First-principles data

- Ba3Ir(CN)3 (P63/m), electrons: r2SCAN+SOC (remark: The undoped crystal's own electrons and holes change the coefficient by 10 μV/K or more up to 10¹⁸ per cm³ at 600 K and up to 10¹⁹ at 900 K, and the second set's often at heavier doping and lower temperature too. Those values hang on the gap, and on giving electrons and holes the same relaxation time. r2SCAN usually makes a gap too narrow. HSE06 gives these bands a gap of 1.15 eV) highest power factor over relaxation time (300 K) 3.9 ×10¹⁰ W/(m K² s), highest power factor over relaxation time (600 K) 11 ×10¹⁰ W/(m K² s), highest power factor over relaxation time (900 K) 19 ×10¹⁰ W/(m K² s)